First-principles data

| compound | symmetry | case | theory | remark | result |
|---|---|---|---|---|---|
| BiScSe3 | Pnma | - | rev-vdW-DF2 | - | net magnetic moment 0.0 μB per atom |
| Zr2MnFe3 | R-3m | - | r²SCAN | - | field gradient Vzz (Zr) 0.65 ×10²¹ V/m²; field gradient's asymmetry (Zr) 0.00; quadrupole coupling size (Zr) 2.76 MHz; highest NQR line (Zr) 0.829 MHz; field gradient Vzz (Mn) -5.16 ×10²¹ V/m²; field gradient's asymmetry (Mn) 0.00 |
| VN2F4 | No. 10 | - | r2SCAN+U+rVV10 | has imaginary modes | most imaginary phonon frequency -44 cm-1; highest phonon frequency 2414 cm-1 |
| Pb2NbO2(SeO3)2Cl | No. 4 | - | r²SCAN | signs depend on the cell's orientation | ions' part of the Pockels coefficient (r22) 7.06 pm/V; ions' part of the Pockels coefficient (r32) 2.23 pm/V; ions' part of the Pockels coefficient (r12) 1.61 pm/V; ions' part of the Pockels coefficient (r43) 0.83 pm/V; ions' part of the Pockels coefficient (r61) 0.74 pm/V; ions' part of the Pockels coefficient (r63) 0.75 pm/V |
| Mo2Zr2S5Te3 | P3m1 | - | HSE06 | doubtful: it includes the strain energy of another functional's geometry | formation energy -0.9 eV per atom |
| ZrCoGa5 | P4/mmm | (112) surface, no spin | PBEsol | - | surface energy 1.2 J/m² |
| LaSe2I2 | P-1 | - | HSE06 | - | computed least direct gap 2.06 eV; computed band gap with spin-orbit coupling 1.98 eV; computed least direct gap with spin-orbit coupling 2.03 eV |
| Mg2Ge3 | No. 58 | - | PET-OMat-S (machine-learned potential) | - | volume 21 Å³ per atom |